With vdW-DF-C09, we obtain for tetragonal Na2BaSiTe4 (I-42m, tetragonal) an energy of formation of -0.89 eV per atom.